Calculated properties

r2SCAN predicts that BaCu$_2$S$_2$ (I4$_1$/amd) has a lowest q = 0 optical phonon frequency ν$_{opt}$ (minus sign if imaginary) of 31.49 cm-1, a relative permittivity ε$_r$ (electronic contribution, averaged over directions) of 5.364 and a static refractive index n(0) averaged over directions of 2.316.

r2SCAN predicts that InGa$_2$Al$_3$Sb$_6$ (P3m1) (+2% biaxial strain in the (11-20) plane) has a lowest q = 0 optical phonon frequency ν$_{opt}$ (minus sign if imaginary) of 29.15 cm-1.

PET-OMat-S (machine-learned potential) gives RbBrF$_6$ (R-3m) (+3% biaxial strain in the (10-10) plane) a lowest q = 0 optical phonon frequency ν$_{opt}$ (minus sign if imaginary) of -58.71 cm-1.

PBEsol gives CrReNi8 (P4/m) a lowest q = 0 optical phonon frequency ν$_{opt}$ (minus sign if imaginary) of 156.5 cm-1.

PET-OMat-S (machine-learned potential) predicts that Ni$_2$AuCuIn$_8$ (P422) has a lowest q = 0 optical phonon frequency ν$_{opt}$ (minus sign if imaginary) of 46.72 cm-1.

PBEsol gives Be$_4$Se$_3$O (P-43m) (+2% uniaxial strain along [110], other dimensions held) a lowest q = 0 optical phonon frequency ν$_{opt}$ (minus sign if imaginary) of 142.5 cm-1, a relative permittivity ε$_r$ (electronic contribution, averaged over directions) of 6.157 and a static refractive index n(0) averaged over directions of 2.481.

GAM predicts that RhGaS (Pmn21) has a lowest q = 0 optical phonon frequency ν$_{opt}$ (minus sign if imaginary) of 78.60 cm-1.

PBEsol predicts that SrNi$_3$ZnAl (P2/m) has a lowest q = 0 optical phonon frequency ν$_{opt}$ (minus sign if imaginary) of 115.5 cm-1, an electron-phonon coupling strength λ of 0.272 and a 300 K electron mean free path of 8.142 nm.

PBEsol predicts that alpha-Bi (+0.8% biaxial strain in the (11-20) plane) has a lowest q = 0 optical phonon frequency ν$_{opt}$ (minus sign if imaginary) of 67.63 cm-1.

rVV10 predicts that C10H8Br2Cl2N2Pt (P-1) (at 1 GPa) has a lowest q = 0 optical phonon frequency ν$_{opt}$ (minus sign if imaginary) of 44.57 cm-1.

PBEsol gives Nb$_3$Pd$_2$ (I4/mmm) (-3% biaxial strain in the (001) plane) a lowest q = 0 optical phonon frequency ν$_{opt}$ (minus sign if imaginary) of 87.04 cm-1.

HSE06 gives ZrN (P-62m) a lowest q = 0 optical phonon frequency ν$_{opt}$ (minus sign if imaginary) of 133.6 cm-1.

SevenNet-l3i5 (machine-learned potential) gives W$_2$RuAl (I4/mmm) a lowest q = 0 optical phonon frequency ν$_{opt}$ (minus sign if imaginary) of 70.88 cm-1.

N12 predicts that InPS$_3$Se (P1) has a lowest q = 0 optical phonon frequency ν$_{opt}$ (minus sign if imaginary) of 61.40 cm-1, a relative permittivity ε$_r$ (electronic contribution, averaged over directions) of 5.470 and a static refractive index n(0) averaged over directions of 2.339.

SevenNet-0 (machine-learned potential) gives ScKTe$_2$ (R3m) a lowest q = 0 optical phonon frequency ν$_{opt}$ (minus sign if imaginary) of 51.77 cm-1.

PBEsol gives K$_2$Cd$_2$OSe$_2$ (C2/m) (+1.5% biaxial strain in the (010) plane) a lowest q = 0 optical phonon frequency ν$_{opt}$ (minus sign if imaginary) of 60.46 cm-1.

PBEsol predicts that SrAg4Ge3 (P4/mmm) has a lowest q = 0 optical phonon frequency ν$_{opt}$ (minus sign if imaginary) of 46.63 cm-1.

rev-vdW-DF2 predicts that BiP$_5$ (Cm) has a lowest q = 0 optical phonon frequency ν$_{opt}$ (minus sign if imaginary) of 81.81 cm-1.

r2SCAN gives GaAlP2 (R3m) (-0.75% biaxial strain in the (0001) plane) a lowest q = 0 optical phonon frequency ν$_{opt}$ (minus sign if imaginary) of 100.3 cm-1.

LDA gives PdSe$_2$ (P2$_1$/c) (+2% biaxial strain in the (001) plane) a lowest q = 0 optical phonon frequency ν$_{opt}$ (minus sign if imaginary) of 55.82 cm-1.

PBEsol gives LaPdGa$_2$Si (I4mm) a lowest q = 0 optical phonon frequency ν$_{opt}$ (minus sign if imaginary) of 98.59 cm-1.

HSE06 predicts that Cu$_2$CdGeS$_2$Se$_2$ (Fmm2) (-2.4% biaxial strain in the (001) plane) has a lowest q = 0 optical phonon frequency ν$_{opt}$ (minus sign if imaginary) of 54.47 cm-1.

rVV10 predicts that VS$_2$ (R3m) has a lowest q = 0 optical phonon frequency ν$_{opt}$ (minus sign if imaginary) of 197.1 cm-1.

PET-MAD-S 1.6 (machine-learned potential) predicts that Ba2PbS3 (P-3m1) has a lowest q = 0 optical phonon frequency ν$_{opt}$ (minus sign if imaginary) of 31.47 cm-1.

HSE06 predicts that TaMoAuPt (Pmmm) has a lowest q = 0 optical phonon frequency ν$_{opt}$ (minus sign if imaginary) of 74.96 cm-1.

r²SCAN+rVV10 predicts that SnGeTe$_3$ (R-3) has a lowest q = 0 optical phonon frequency ν$_{opt}$ (minus sign if imaginary) of 37.21 cm-1.

r2SCAN gives Ta$_2$NbRu (P4/mmm) (-1.5% biaxial strain in the (100) plane) a lowest q = 0 optical phonon frequency ν$_{opt}$ (minus sign if imaginary) of 124.7 cm-1.

r2SCAN predicts that BaPdO$_3$ (P6$_3$mc) has a lowest q = 0 optical phonon frequency ν$_{opt}$ (minus sign if imaginary) of 74.33 cm-1, a relative permittivity ε$_r$ (electronic contribution, averaged over directions) of 5.292, a static refractive index n(0) averaged over directions of 2.300 and an extraordinary minus ordinary refractive index of 0.675.

N12 predicts that ordered In$_{0.5}$Al$_{0.5}$P$_{0.25}$Sb$_{0.75}$ (P-4m2) has a lowest q = 0 optical phonon frequency ν$_{opt}$ (minus sign if imaginary) of 45.65 cm-1.

PBEsol predicts that EuCa2Zn2 (Cmmm) has a lowest q = 0 optical phonon frequency ν$_{opt}$ (minus sign if imaginary) of 64.32 cm-1.

PBEsol gives Al2HfZn3 (P4/mmm) a lowest q = 0 optical phonon frequency ν$_{opt}$ (minus sign if imaginary) of 96.75 cm-1.

rVV10 gives SnZnS$_2$ (R3m) (at 1 GPa) a lowest q = 0 optical phonon frequency ν$_{opt}$ (minus sign if imaginary) of 39.80 cm-1.